DFT results

Formula	Space group	Functional	Result	measured
MnS<sub>8</sub>Ti<sub>4</sub>	P-3m1	DFT-HSE06	calculated minimum direct band gap 0.93 eV	-
AcLaO<sub>2</sub>Te	I4mm	DFT-HSE06	calculated minimum direct band gap 3.06 eV; calculated band gap with SOC 2.63 eV; calculated SOC-corrected minimum direct gap 2.73 eV	-
rock-salt zinc oxide	Fm-3m	DFT-HSE06	calculated minimum direct band gap 3.96 eV	ZnO (P63mc): band gap 3.2 eV (bulk)
AcH<sub>4</sub>Ni	P2<sub>1</sub>/m	DFT-HSE06	calculated minimum direct band gap 1.48 eV	-
KLiTeCl6	P312	DFT-HSE06	calculated minimum direct band gap 3.80 eV; calculated band gap with SOC 3.42 eV; calculated SOC-corrected minimum direct gap 3.42 eV	-
AgCoIO6	C2	DFT-HSE06	calculated minimum direct band gap 1.43 eV; calculated band gap with SOC 1.39 eV	-
TiSiTe6	C2/m	DFT-HSE06	calculated minimum direct band gap 0.72 eV; calculated band gap with SOC 0.48 eV; calculated SOC-corrected minimum direct gap 0.57 eV	-
Br<sub>4</sub>CsFeK	P-1	DFT-HSE06	calculated minimum direct band gap 3.56 eV	-
AgCd3Cl8	C2/m	DFT-HSE06	calculated minimum direct band gap 1.09 eV	-
H<sub>8</sub>K<sub>8</sub>Pd<sub>3</sub>	C2/m	DFT-HSE06	calculated minimum direct band gap 1.53 eV; calculated band gap with SOC 1.51 eV	-
C<sub>10</sub>H<sub>18</sub>AuClCuN<sub>4</sub>O<sub>4</sub>	C222<sub>1</sub>	DFT-HSE06	calculated minimum direct band gap 3.96 eV; calculated band gap with SOC 3.95 eV	-
Br<sub>6</sub>CrNaRb<sub>2</sub>	Fm-3m	DFT-HSE06	calculated minimum direct band gap 2.76 eV	-
BaCaSb<sub>2</sub>Sn	Cmc2<sub>1</sub>	DFT-HSE06	calculated minimum direct band gap 0.33 eV; calculated band gap with SOC 0.15 eV; calculated SOC-corrected minimum direct gap 0.15 eV	-
Sr3GeSe4	Pmn21	DFT-HSE06	calculated minimum direct band gap 2.51 eV; calculated band gap with SOC 2.49 eV	-
Y3BS6	Cmc21	DFT-HSE06	calculated minimum direct band gap 2.91 eV; calculated band gap with SOC 2.88 eV	-
CdIn4As4Se	Cm	DFT-HSE06	calculated minimum direct band gap 0.58 eV	-